BaCo8RuSi4 (I4/mcm); r²SCAN (remark: the magnetic order is undecided); total spin moment 8.34 μB per formula unit
TiPd4Ni3Ge4 (P-42m); PBEsol; net moment 0.17 μB per formula unit
Li2RhN (P-3m1); r²SCAN; net magnetic moment per formula unit 0.00 μB
A15 triniobium aluminide; B3LYP; magnetic moment 0.00 μB per formula unit
chlorine trifluoride (P-1); r²SCAN+rVV10; magnetic moment 0.00 μB/formula unit
Cd2Ge2As3P (C2); r²SCAN+rVV10; total magnetic moment 0.00 μB/formula unit
Tl4PbTe3 (I4/mcm); r²SCAN+rVV10; total spin moment 0.00 μB per formula unit
LaPt4In (F-43m); PBE; net moment per formula unit 0.00 μB